First-principles data

| crystal | symmetry | theory | valence-band-edge Rashba constant calculated with r²SCAN [eV Å] | valley splitting Δ$_v$ of the valence band edge at the r²SCAN level [meV] |
|---|---|---|---|---|
| CsSbSe$_2$ | #8 | r2SCAN with spin-orbit coupling | 0.23 | 0.000 |